| crystal | space group | theory | remark | net magnetic moment [μB per formula unit] |
|---|---|---|---|---|
| monoclinic As2TeSe2 | C2/m, #12 | rev-vdW-DF2 | - | 0.00 |
| triclinic CsScBr4 | P-1, #2 | HSE06 hybrid DFT | - | 0.00 |
| FeCo3 | P-6m2 | GGA-PBEsol | - | 6.79 |
| tetragonal Hf3Sn | I4/mmm, #139 | r2SCAN meta-GGA | - | 0.00 |
| triclinic RbCoI4 | P-1, #2 | r²SCAN+U+rVV10 | - | 0.00 |
| cubic Ca2Sn | Fm-3m, #225 | r2SCAN meta-GGA | - | 0.00 |
| tetragonal Ta2MnPd9 | P4/mmm, #123 | r2SCAN meta-GGA | other calculations of this phase find no net moment | 5.06 |
| rhombohedral TlYSe2 | R-3m, #166 | r²SCAN+rVV10 | - | 0.00 |
| Sc2WO5 | C2/m | r2SCAN meta-GGA | - | 0.00 |
| orthorhombic La2Ti2O7 | Cmc2_1, #36 | HSE06 hybrid DFT | - | 0.00 |
| monoclinic Li4SbS2I3 | P2_1, #4 | r²SCAN+D4 | - | 0.00 |
| rhombohedral Bi2MgTiO6 | R3, #146 | HSE06 hybrid DFT | - | 0.00 |